First-principles data

At the r2SCAN level, CuGa4Ir (I4_1/amd) shows a V/N of 16.4 A^3/atom.
According to r2SCAN+SOC, BaPd (Cmcm) (remark: The undoped crystal's own electrons and holes change the coefficient by 10 μV/K or more up to 10²⁰ per cm³ at 300 K, up to 10²¹ at 600 K and up to 10²¹ at 900 K, and the second set's often at heavier doping and lower temperature too. Those values hang on the overlap, and on giving electrons and holes the same relaxation time) has an intrinsic carrier conc. (T = 300 K) of 1.5e+20 per cm³, an intrinsic carrier conc. (T = 600 K) of 2.1e+20 per cm³ and an intrinsic carrier conc. (T = 900 K) of 3.2e+20 per cm³.
According to r2SCAN, ilmenite cadmium metastannate (uniaxial [11-20] strain of +1.5%, laterally clamped) has a lowest zone-center optical phonon frequency (negative if imaginary) of 105.3 1/cm, a mean high-frequency relative permittivity of 4.390 and a n_avg (long-wavelength limit, mean over directions) of 2.095.
According to r2SCAN, double perovskite O6SbSr2Y has an avg. Bader vol. (Sr) of 16.6 Å3, an avg. Bader vol. (Y) of 11.9 Å3, an avg. Bader vol. (Sb) of 8.8 Å3 and an avg. Bader vol. (O) of 14.4 Å3.